First-principles data

| Compound | Symmetry | Case | Method | Remark | Result |
|---|---|---|---|---|---|
| Ir1 Ru1 Sc1 Si1 | F-43m, cubic | - | r2SCAN meta-GGA | - | average QTAIM atomic volume of Sc 8.6 Å³; average QTAIM atomic volume of Ru 16.5 Å³; average QTAIM atomic volume of Ir 19.7 Å³; average QTAIM atomic volume of Si 11.8 Å³ |
| B4 Co4 Hf1 Zr1 | P4/mmm, tetragonal | - | r2SCAN meta-GGA | - | interband contribution to ε2 at 3 eV 9.2; interband contribution to ε2 at 5 eV 9.9 |
| Cu1 Nb1 O3 | C2/m, monoclinic | copper monovacancy (V_{Cu}), 4g (0, 0.15, 0), in the defect's most favourable growth limit | r2SCAN with HSE06 band edges | further charges may be stable | formation energy (EF = Eg/2) 0.30 eV |
| Ga1 In3 N3 Sb1 | Amm2, orthorhombic | - | HSE06 hybrid DFT | - | near-Fermi-level density of states (DOS, window half-width ≈ 0.2 eV) 0.087 states/eV per atom; G_Hill 37.46 GPa; Young's modulus (Voigt–Reuss–Hill average) 99.03 GPa; ν (Hill average) 0.322; polycrystalline longitudinal sound velocity 4.686 km/s; S-wave velocity of the polycrystalline material 2.403 km/s |